{"compound": "Zn6TiO8", "space_group": "Fm-3m, No. 225", "system": "uniaxial [111] strain of +0.75%", "method": "DFT (PBEsol)", "static dielectric constant ε0": 31.0}
{"compound": "Ca5Ga6O14", "space_group": "Cmc21, No. 36", "system": "O-site N, Wyckoff site 8b, x = 0.13, y = 0.12, z = 0.38", "method": "r2SCAN with HSE06 band edges", "remark": "further charges may be stable", "number of singly occupied orbitals in the +2 charge state": 1, "number of singly occupied orbitals in the 0 charge state": 1, "number of singly occupied orbitals in the -1 charge state": 0.00}
{"compound": "KGdSSe", "space_group": "R3m", "system": "on the lattice of KLaSSe", "method": "LC-ωPBE", "calculated bandgap energy [eV]": 7.78}
{"compound": "Zr2NbRh", "space_group": "P4/mmm", "system": "(110) surface, 4.7 Å film", "method": "DFT (PBEsol)", "work function [eV]": 3.82}
{"compound": "Ca2TeF2", "space_group": "P-3m1, No. 164", "system": "biaxially strained by -0.5% in the (11-20) plane", "method": "DFT-LDA", "mean atomic volume [Å³/atom]": 19.5}
{"compound": "1T-SnS2", "system": "temp. 600 K", "method": "r2SCAN+rVV10", "median heat-carrier speed in the least thermally conductive direction [km/s]": 1.5, "median relaxation time τ of the heat carriers in the most thermally resistive direction [ps]": 37}
{"compound": "Sc4NbRu5", "space_group": "P4/mmm, No. 123", "method": "DFT (r2SCAN)", "ħω_max [meV]": 40}
{"compound": "(0 1 1) CsCuBr3 surface", "space_group": "C2221, No. 20", "system": "terminated by Br over Cu (out of CuBr), half a layer of Br, Br (out of CuBr) and Br, from the bulk band edges", "method": "r2SCAN+rVV10", "CBM depth below vacuum [eV]": 6.01}
{"compound": "Ba2SiSb6", "space_group": "R-3m, No. 166", "method": "DFT (r2SCAN)", "mean atomic volume [Å³/atom]": 31.0}
{"compound": "Ca2Au7Al12", "space_group": "P-3, No. 147", "method": "DFT (r2SCAN)", "width of the hyperbolic frequency range [eV]": 0.00, "mean interband ε″ (800–2500 nm)": 46}
{"compound": "Rb3AsSe16", "space_group": "Fd-3", "method": "r2SCAN+rVV10", "centre of gravity of the occupied Se 4p states with respect to the top of the valence band [eV]": -2.63}
{"compound": "Hg2Zn3Se4Te", "space_group": "R3m, No. 160", "system": "at a pressure of 6 GPa", "method": "hybrid DFT (HSE06)", "lattice parameter a [Å]": 4.091, "lattice parameter c [Å]": 50.66, "calculated density [g/cm3]": 7.062, "mean NN distance [Å]": 2.476, "shortest Hg–neighbor distance in the first coordination shell [Å]": 2.567, "first-shell Hg bond distance (max.) [Å]": 2.581}
{"compound": "(0 1 5) TiPt2 surface", "space_group": "Immm, No. 71", "method": "DFT (r2SCAN)", "work function [eV]": 4.84}
{"compound": "HfNi2ZnSb2", "space_group": "I-42d, No. 122", "method": "DFT (r2SCAN)", "ρλ along the worst axis [×10⁻¹⁶ Ω m²]": 378}
{"compound": "cubic In2O3", "system": "In-site Si complexed with In-site Mo", "method": "PBE0", "binding energy ((Mo_In-Si_In)^{4+} from Mo_In^{3+} + Si_In^{+}, positive means attraction) [eV]": -0.28, "binding energy ((Mo_In-Si_In)^{3+} from Mo_In^{2+} + Si_In^{+}, positive means attraction) [eV]": -0.04, "binding energy ((Mo_In-Si_In)^{2+} from Mo_In^{+} + Si_In^{+}, positive means attraction) [eV]": 0.00}
{"compound": "CdZn4Se4Te", "space_group": "Cm, No. 8", "system": "in the unit cell of MgZn4Se4Te", "method": "DFT (r2SCAN)", "lowest ω_opt(Γ) (< 0 if imaginary) [cm^-1]": 45.16, "average high-frequency dielectric constant": 6.761, "long-wavelength refractive index n∞ averaged over polarisation directions": 2.600}
{"compound": "Hf3TiSb2P2", "space_group": "P3m1, No. 156", "method": "DFT (r2SCAN)", "electronic density of states at the Fermi level N(EF) [per eV per atom]": 0.25}
{"compound": "KHoBeF6", "space_group": "P21/m, No. 11", "system": "temp. 300 K", "method": "DFT (r2SCAN)", "50% thermal conductivity accumulation frequency at 100 nm grain size [cm^-1]": 61, "90% thermal conductivity accumulation frequency at 100 nm grain size [cm^-1]": 337}
{"compound": "SnBiSe3", "space_group": "R-3, No. 148", "method": "DFT-LDA", "mean atomic volume [Å³/atom]": 27.3}
{"compound": "La2PtCuGe2", "space_group": "P-6m2", "method": "DFT (r2SCAN)", "magnitude of e²qQ/h at the Cu site [MHz]": 33.4, "highest Cu NQR frequency [MHz]": 16.7}
{"compound": "C6H16Cl2P2Sn", "space_group": "P-1, No. 2", "method": "r2SCAN+rVV10", "energy above hull (E_hull) [meV atom⁻¹]": 18, "cohesive energy [eV per atom]": 3.90, "calculated density [g/cm3]": 1.93, "formation energy with SOC [eV per atom]": -0.312}
{"compound": "(1 0 0) Gd2Fe12P7 surface", "space_group": "Pm, No. 6", "method": "DFT (r2SCAN)", "surface energy per unit area [J m-2]": 1.52}
{"compound": "Pd6InGa", "space_group": "P4/mmm, No. 123", "method": "DFT (r2SCAN)", "CIE L*": 85, "redness (a*)": -2, "b* coordinate in CIELAB colour space": 6, "CIELAB chroma": 6}
{"compound": "C8H5F3N2", "space_group": "P32, No. 145", "method": "r2SCAN+rVV10", "ratio of bulk to shear moduli (K/G)": 2.57, "longitudinal wave velocity [km/s]": 3.22, "shear wave velocity [km/s]": 1.63, "mean acoustic wave velocity [km/s]": 1.82, "characteristic Debye temperature Θ [K]": 250, "minimum phonon thermal conductivity [W m⁻¹ K⁻¹]": 0.76}